First-principles data

ZnAuHf [P63/mmc] was studied in r2SCAN, where its reflectance (450 nm) equals 49 %, its reflectance (550 nm) equals 58 %, its reflectance (633 nm) equals 60 % and its reflectance (650 nm) equals 61 %.
La2Cu4Zn3In [P-4m2] was studied in r2SCAN, where its reflectance (450 nm) equals 57 %, its reflectance (550 nm) equals 64 %, its reflectance (633 nm) equals 67 % and its reflectance (650 nm) equals 67 %.
Pd6Ca2P [C2/m] was studied in r2SCAN, where its reflectance (450 nm) equals 48 %, its reflectance (550 nm) equals 50 %, its reflectance (633 nm) equals 52 % and its reflectance (650 nm) equals 52 %.
V8Nb3Sb [P3m1] was studied in r2SCAN, where its reflectance (450 nm) equals 59 %, its reflectance (550 nm) equals 60 %, its reflectance (633 nm) equals 62 % and its reflectance (650 nm) equals 62 %.
Zn3PdMg [P21/m] was studied in r2SCAN, where its reflectance (450 nm) equals 62 %, its reflectance (550 nm) equals 66 %, its reflectance (633 nm) equals 75 % and its reflectance (650 nm) equals 76 %.
Bi2Pd3S2 [I213] was studied in r2SCAN, where its reflectance (450 nm) equals 50 %, its reflectance (550 nm) equals 50 %, its reflectance (633 nm) equals 51 % and its reflectance (650 nm) equals 52 %.
Within r2SCAN, CuHf4N2 [Cmcm] is found to have a reflectance (450 nm) of 46 %, a reflectance (550 nm) of 46 %, a reflectance (633 nm) of 47 % and a reflectance (650 nm) of 47 %.
Within r2SCAN, Sn6CuSr2 [Amm2] is found to have a reflectance (450 nm) of 57 %, a reflectance (550 nm) of 60 %, a reflectance (633 nm) of 65 % and a reflectance (650 nm) of 65 %.